First-principles data

ordered Ba0.75Sr0.25Te in Cmmm by r2SCAN+rVV10 → bulk-to-shear modulus ratio 1.71, speed of longitudinal sound waves 3.43 km/s, transverse sound velocity 1.97 km/s, mean sound speed 2.19 km/s, Debye temperature θ_D 188 K, minimum lattice thermal conductivity 0.34 W/m-K
CsTmS2 in R-3m by r2SCAN+rVV10 → atomic volume 27.6 Å3/atom